First-principles data

Task: estimate the DFT-r2SCAN result for Ti5Os2 (R-3m).
Answer: interband ε2 (0.5 eV) 39, interband ε2 (0.75 eV) 35, interband ε2 (1 eV) 23, interband ε2 (1.25 eV) 19, interband ε2 (1.5 eV) 22 and interband ε2 (2 eV) 23

Q: What does DFT-r2SCAN give for Ca2TaIr3 (P63/mmc)?
A: The interband ε2 (3 eV) is 15 and the interband ε2 (5 eV) is 8.0.

Q: What does DFT-r2SCAN give for Mg2Rh5ZnB2 (P4/mbm)?
A: The interband ε2 (3 eV) is 11 and the interband ε2 (5 eV) is 7.4.

Task: estimate the DFT-r2SCAN result for La4Ni2InGe4 (C2/m).
Answer: interband ε2 (0.5 eV) 31, interband ε2 (0.75 eV) 34, interband ε2 (1 eV) 30, interband ε2 (1.25 eV) 28, interband ε2 (1.5 eV) 26 and interband ε2 (2 eV) 20

Task: estimate the DFT-r2SCAN result for tetragonal Y2RhCu (P4/mmm).
Answer: interband ε2 (0.5 eV) 32, interband ε2 (0.75 eV) 22, interband ε2 (1 eV) 16, interband ε2 (1.25 eV) 17, interband ε2 (1.5 eV) 15 and interband ε2 (2 eV) 9.5

Q: What does DFT-r2SCAN give for cubic Nb3Ga2N (P4132)?
A: The interband ε2 (0.5 eV) is 94, the interband ε2 (0.75 eV) is 69, the interband ε2 (1 eV) is 44, the interband ε2 (1.25 eV) is 29, the interband ε2 (1.5 eV) is 29 and the interband ε2 (2 eV) is 25.

Task: estimate the DFT-r2SCAN result for monoclinic Y4Ni4In (C2/m).
Answer: interband ε2 (3 eV) 11 and interband ε2 (5 eV) 5.0

Task: estimate the DFT-r2SCAN result for cubic Ta6PtGa (Pm-3).
Answer: interband ε2 (3 eV) 17 and interband ε2 (5 eV) 11

Q: What does DFT-r2SCAN give for Sc2Rh5AlB2 (P4/mbm)?
A: The interband ε2 (3 eV) is 12 and the interband ε2 (5 eV) is 12.

Q: What does DFT-r2SCAN give for CaMgGa6 (Pmm2)?
A: The interband ε2 (3 eV) is 19 and the interband ε2 (5 eV) is 3.8.

Task: estimate the DFT-r2SCAN result for orthorhombic TaCrB2 (Amm2).
Answer: interband ε2 (0.5 eV) 40, interband ε2 (0.75 eV) 32, interband ε2 (1 eV) 33, interband ε2 (1.25 eV) 26, interband ε2 (1.5 eV) 19 and interband ε2 (2 eV) 16

Task: estimate the DFT-r2SCAN result for tetragonal ScVRh4Ga2 (P4/mmm).
Answer: interband ε2 (0.5 eV) 47, interband ε2 (0.75 eV) 32, interband ε2 (1 eV) 28, interband ε2 (1.25 eV) 25, interband ε2 (1.5 eV) 23 and interband ε2 (2 eV) 21

Task: estimate the DFT-r2SCAN result for orthorhombic CaNi2Si (Pmmn).
Answer: interband ε2 (0.5 eV) 7.2, interband ε2 (0.75 eV) 15, interband ε2 (1 eV) 20, interband ε2 (1.25 eV) 25, interband ε2 (1.5 eV) 20 and interband ε2 (2 eV) 16

Q: What does DFT-r2SCAN give for orthorhombic BaAgCd2 (Cmcm)?
A: The interband ε2 (3 eV) is 12 and the interband ε2 (5 eV) is 2.3.

Q: What does DFT-r2SCAN give for tetragonal Ti2WGe2 (P4/mbm)?
A: The interband ε2 (0.5 eV) is 70, the interband ε2 (0.75 eV) is 46, the interband ε2 (1 eV) is 42, the interband ε2 (1.25 eV) is 34, the interband ε2 (1.5 eV) is 24 and the interband ε2 (2 eV) is 17.

Task: estimate the DFT-r2SCAN result for tetragonal Ba3Mg (P4/mmm).
Answer: interband ε2 (0.5 eV) 31, interband ε2 (0.75 eV) 24, interband ε2 (1 eV) 24, interband ε2 (1.25 eV) 19, interband ε2 (1.5 eV) 14 and interband ε2 (2 eV) 7.4

Q: What does DFT-r2SCAN give for orthorhombic Ca6Pd5Cu (Immm)?
A: The interband ε2 (3 eV) is 4.9 and the interband ε2 (5 eV) is 3.5.

Task: estimate the DFT-r2SCAN result for Zr3Ag2In4 (C2/m).
Answer: interband ε2 (3 eV) 16 and interband ε2 (5 eV) 12

Task: estimate the DFT-r2SCAN result for tetragonal Sc3PdAl2 (P4/mmm).
Answer: interband ε2 (3 eV) 11 and interband ε2 (5 eV) 9.5

Q: What does DFT-r2SCAN give for trigonal K3LiZn2F9 (P-3m1)?
A: The interband ε2 (3 eV) is 0.05 and the interband ε2 (5 eV) is 0.00.

Q: What does DFT-r2SCAN give for tetragonal Rh5Pt (P4/mmm)?
A: The interband ε2 (3 eV) is 15 and the interband ε2 (5 eV) is 3.9.

Q: What does DFT-r2SCAN give for PtCuAu2 (P4mm)?
A: The interband ε2 (3 eV) is 9.2 and the interband ε2 (5 eV) is 5.4.

Task: estimate the DFT-r2SCAN result for Hf6RuSi2 (P-62m).
Answer: interband ε2 (3 eV) 16 and interband ε2 (5 eV) 11

Q: What does DFT-r2SCAN give for tetragonal BaSrCa2Ni (P4/mmm)?
A: The interband ε2 (0.5 eV) is 36, the interband ε2 (0.75 eV) is 37, the interband ε2 (1 eV) is 30, the interband ε2 (1.25 eV) is 19, the interband ε2 (1.5 eV) is 16 and the interband ε2 (2 eV) is 10.